First-principles data

We ran mBEEF on intermetallic RbMgBi in P4/nmm and found that its unit cell volume (6 atoms) is 218.3 Å³ and its volume per atom is 36.38 Å³.

When intermetallic V<sub>6</sub>PtCd in Pm-3 is calculated with GGA-PBEsol, the volume of the unit cell is 111.2 Å³, the number of formula units Z is 1 and the volume per atom is 13.90 Å³.

We ran r2SCAN+rVV10 on ZnSnS (zinc tin sulfide) in P2<sub>1</sub> and found that its conventional cell volume is 1935 Å³ and its number of atoms in the cell is 78.

When HfIn3 in Fmmm is calculated with PET-OMat-S (machine-learned potential), the unit-cell volume is 362.9 Å³ and the number of atoms in the cell is 16.

When Sn2Ge3Si in Cm is calculated with HSE06, the volume of the unit cell is 312.2 Å³, the number of atoms in the cell is 12 and the volume per atom is 26.01 Å³.

When Ir<sub>2</sub>CeB<sub>2</sub>C in I4/mmm is calculated with MACE-MPA-0 (machine-learned potential), the unit-cell volume (Z = 2) is 153.9 Å³.

We ran r²SCAN on Fe<sub>5</sub>Be<sub>19</sub>Al<sub>5</sub>B (iron beryllium aluminum boride) in R3m and found that its volume of the unit cell (hexagonal axes, 90 atoms) is 798.3 Å³ and its volume per atom is 8.870 Å³.

When Zn2AsCl in Pbam is calculated with r2SCAN+rVV10, the unit cell volume (16 atoms) is 357.3 Å³ and the volume per atom is 22.33 Å³.

When Rh<sub>4</sub>B<sub>3</sub> (rhodium boride) in R-3m is calculated with r²SCAN, the unit cell volume (hexagonal axes, 21 atoms) is 229.3 Å³.

When hexagonal β-CuCNS is calculated with r²SCAN, the unit cell volume is 135.7 Å³ and the number of atoms in the cell is 8.

We ran PET-OMat-S (machine-learned potential) on intermetallic Zr<sub>2</sub>WTi<sub>3</sub> in R-3m and found that its conventional cell volume (hexagonal axes, 18 atoms) is 340.1 Å³.

When NiGa2O4 in Imma is calculated with r²SCAN, the conventional cell volume is 281.7 Å³ and the number of formula units Z is 4.

When zinc blende tin carbide in F-43m is calculated with r²SCAN, the unit cell volume (Z = 4) is 128.9 Å³.

When intermetallic Co<sub>3</sub>Fe<sub>5</sub> in Pmm2 is calculated with SevenNet-0 (machine-learned potential) (remark: doubtful: it relaxed to a cell whose proportions differ from the given one's by over 8%), the unit cell volume is 83.04 Å³, the number of formula units Z is 1 and the volume per atom is 10.38 Å³.

We ran r2SCAN+rVV10 on LaNd<sub>2</sub>Ta<sub>3</sub>O<sub>12</sub> (lanthanum neodymium tantalum oxide) in P2<sub>1</sub> and found that its unit-cell volume is 960.5 Å³ and its number of atoms in the cell is 72.

We ran GGA-PBEsol on Mn<sub>2</sub>Al<sub>2</sub>Si (manganese aluminum silicide) in P-3m1 and found that its unit cell volume (Z = 1) is 69.13 Å³.